{"formula": "BaNi(PO4)2", "sg": "C2/m", "xc": "r²SCAN+U shifted to the HSE06 gap", "index of refraction at 589 nm along a principal axis tilted 38° from a": 2.16, "principal refractive index at 589 nm (axis inclined 33° to c)": 2.42, "real part of the refractive index for E ∥ b at 589 nm": 2.48}
{"formula": "orthorhombic YbCsI3", "sg": "Pnma", "xc": "r²SCAN shifted to the HSE06 gap + spin-orbit coupling", "refractive index along the a axis at 589 nm": 1.91, "real part of the refractive index for E ∥ b at 589 nm": 1.91, "refractive index nc at 589 nm": 1.90}
{"formula": "orthorhombic MnAsO4", "sg": "Pnc2", "xc": "r²SCAN+U shifted to the HSE06 gap", "refractive index along the a axis at 589 nm": 2.29, "real part of the refractive index for E ∥ b at 589 nm": 2.47, "refractive index nc at 589 nm": 2.43}
{"formula": "triclinic C11H16BrClNOPt", "sg": "P-1", "xc": "r²SCAN+rVV10 shifted to the HSE06 gap", "refractive index for 589 nm light polarised at an angle of 55° to the b-axis": 1.75, "principal refractive index at 589 nm (axis inclined 18° to c)": 1.86, "index of refraction at 589 nm along a principal axis tilted 33° from a": 1.92}
{"formula": "Tl3ScPu2Te6", "sg": "C2/m", "xc": "r²SCAN+rVV10 shifted to the HSE06 gap", "principal refractive index at 589 nm (axis inclined 42° to c)": 3.36, "real part of the refractive index for E ∥ b at 589 nm": 3.55, "index of refraction at 589 nm along a principal axis tilted 24° from a": 3.58}
{"formula": "rhombohedral AuOF", "sg": "R-3", "xc": "r²SCAN shifted to the HSE06 gap", "ordinary refractive index at 589 nm": 2.09, "refractive index nc at 589 nm": 2.11}
{"formula": "Mg2GaSbO6", "sg": "R3", "xc": "r²SCAN shifted to the HSE06 gap", "ordinary refractive index at 589 nm": 1.89, "refractive index nc at 589 nm": 1.88}
{"formula": "trigonal IrNiCs2O6", "sg": "P-3m1", "xc": "r²SCAN+U shifted to the HSE06 gap", "ordinary refractive index at 589 nm": 2.36, "refractive index nc at 589 nm": 3.09}
{"formula": "tetragonal Pa2BaCs2O7", "sg": "I4/mmm", "xc": "r²SCAN shifted to the HSE06 gap", "ordinary refractive index at 589 nm": 1.91, "refractive index nc at 589 nm": 1.96}
{"formula": "GaSnTaO6", "sg": "P-31c", "xc": "r²SCAN shifted to the HSE06 gap", "ordinary refractive index at 589 nm": 2.14, "refractive index nc at 589 nm": 2.06}
{"formula": "monoclinic ZrMgNa2Se4", "sg": "P2/m", "xc": "r²SCAN shifted to the HSE06 gap", "principal refractive index at 589 nm (axis inclined 33° to c)": 2.63, "real part of the refractive index for E ∥ b at 589 nm": 2.69, "index of refraction at 589 nm along a principal axis tilted 14° from a": 3.04}
{"formula": "Sr2GaWO6", "sg": "P21/c", "xc": "r²SCAN+U shifted to the HSE06 gap", "refractive index n for 589 nm light polarised normal to (001)": 1.49, "refractive index along the a axis at 589 nm": 1.84, "real part of the refractive index for E ∥ b at 589 nm": 1.87}
{"formula": "monoclinic NiCu2AsO6", "sg": "C2/c", "xc": "r²SCAN+U shifted to the HSE06 gap", "principal refractive index at 589 nm (axis inclined 26° to c)": 2.66, "real part of the refractive index for E ∥ b at 589 nm": 2.93, "index of refraction at 589 nm along a principal axis tilted 32° from a": 3.12}
{"formula": "monoclinic RbSbO2", "sg": "C2/c", "xc": "r²SCAN shifted to the HSE06 gap", "real part of the refractive index for E ∥ b at 589 nm": 1.85, "589 nm index of refraction with vibration direction approximately normal to (100)": 1.92, "principal refractive index at 589 nm (axis inclined 8° to c)": 2.02}
{"formula": "triclinic C10H30N4NiO6", "sg": "P-1", "xc": "r²SCAN+rVV10 shifted to the HSE06 gap", "refractive index for 589 nm light polarised at an angle of 41° to the b-axis": 1.54, "principal refractive index at 589 nm (axis inclined 26° to c)": 1.58, "589 nm index of refraction with vibration direction approximately normal to (100)": 1.62}
{"formula": "TlBeMnS3", "sg": "Cmcm", "xc": "r²SCAN shifted to the HSE06 gap", "refractive index along the a axis at 589 nm": 3.46, "real part of the refractive index for E ∥ b at 589 nm": 3.05, "refractive index nc at 589 nm": 2.88}